Computed values

Within PBEsol + spin-orbit coupling, Au2 Nb1 in P6/mmm is found to have a ħω_max of 27 meV.